DFT results

- KGdTe₂O₈ (space group Cmcm): DFT (r2SCAN) energy above the hull (EAH) 0.0 meV per atom, cohesion energy 4.51 eV per atom, density 5.97 g/cm³, ΔHf (incl. SOC) -1.824 eV per atom
- YPt₆Ga₄ (space group P6̄m2): DFT (r2SCAN) abs. cross section per particle volume (small sphere in water, 400–700 nm) 15 μm²/μm³, abs. cross section per particle volume (small sphere in water, 700–1350 nm) 5.5 μm²/μm³